VNi4Pt [No. 11] by DFT-r2SCAN → cell volume per atom 12 Å3/atom
Ba4SSe3 [P4/mmm] by DFT-PBEsol → cell volume per atom 34 Å3/atom
(H3O)Al(H5O2)F5·2H2O [Pc] by r²SCAN+rVV10 → cell volume per atom 8 Å3/atom
TiNb4Mo3 [No. 47] by DFT-r2SCAN → cell volume per atom 17 Å3/atom
KNaMg2H2F4 [No. 123] by r²SCAN+rVV10 → cell volume per atom 12 Å3/atom
PdAuIn2 [Fm-3m] by r²SCAN+rVV10 → cell volume per atom 18 Å3/atom
Sr4NiRh2C5 [No. 12] by DFT-r2SCAN → cell volume per atom 19 Å3/atom
La4GeSbN [No. 63] by r²SCAN+rVV10 → cell volume per atom 28 Å3/atom